{"compound": "orthorhombic SrNi5B2", "space_group": "Immm, no. 71", "method": "r²SCAN", "ρλ figure of merit along the worst transport axis [×10⁻¹⁶ Ω m²]": 23.0}
{"compound": "monoclinic Sr2AuGa2", "space_group": "C2/m, no. 12", "method": "r²SCAN", "ρλ figure of merit along the worst transport axis [×10⁻¹⁶ Ω m²]": 62.4}
{"compound": "La5Bi4Se", "space_group": "Immm", "method": "r²SCAN+rVV10", "ρλ figure of merit along the worst transport axis [×10⁻¹⁶ Ω m²]": 52.2}
{"compound": "tetragonal Mg3TaPd12", "space_group": "P4/mmm, no. 123", "method": "r²SCAN", "ρλ figure of merit along the worst transport axis [×10⁻¹⁶ Ω m²]": 18.0}